Calculated properties

Task: estimate the HSE06+SOC result for the magnesium sulfide/MgS0.875Te0.125 interface on a (110) GaAs substrate.
Answer: electron barrier from the first layer into the second -0.049 eV, hole barrier from the first layer into the second -1.044 eV, calculated first layer's gap 4.532 eV and calculated second layer's gap 3.440 eV

Q: What does G0W0@r2SCAN (with r2SCAN's spin-orbit coupling added) give for Zn5In2Te8 (P2)?
A: The calculated least direct gap by G0W0 with spin-orbit coupling is 1.75 eV and the calculated excess of the least direct gap over the band gap by G0W0 with spin-orbit coupling is 0.00 eV.